| Crystal | Symmetry | System | Functional | Remark | Calculated band gap [eV] | observed |
|---|---|---|---|---|---|---|
| CrInMgO4 | P4122 | - | HSE | - | 4.13 | - |
| PaBO4 | I41/amd | - | HSE | - | 4.27 | - |
| KMgRhCl6 | P312 | on the lattice of RbMgRhCl6 | GW (G0W0@HSE06) | - | 5.04 | - |
| Mg2Pd2Zn | Immm | - | r²SCAN | - | 0.00 | - |
| Sn16Cd7PtMg8P32 | P-4 | - | HSEsol | - | 0.61 | - |
| Ba4NaSb3O12 | Im-3m | - | r2SCAN, corrected for spin-orbit coupling | - | 2.56 | - |
| AgLi2SiF8 | Cmmm | - | HSE | - | 3.05 | - |
| Ti2O(PO4)2·H2O | P21 | - | HSE | - | 4.67 | - |
| HfTaC2 | R-3m | - | r²SCAN | - | 0.00 | - |
| Ca2Si | Pbcm | - | HSE | - | 0.67 | Ca2Si (Pnma): band gap = 0.9 eV (298 K, from conductivity slope or optical absorption edge, not stated which) |
| theta-aluminum(III) oxide | - | - | GW (G0W0@r2SCAN) | - | 7.64 | band gap = 7.4 eV (θ) |
| Cr3CsS3 | P63/m | - | HSE | - | 1.87 | - |
| P4Ta2O11 | P-1 | - | GW (G0W0@r2SCAN) | - | 4.38 | - |
| La3ONTe2 | Pnma | - | HSE | - | 2.01 | - |
| SnPbSeS | Cm | - | HSE | - | 0.76 | - |
| ZnNd2BaO5 | I4/mcm | - | HSE06+D3 | 4f levels left out | 4.51 | - |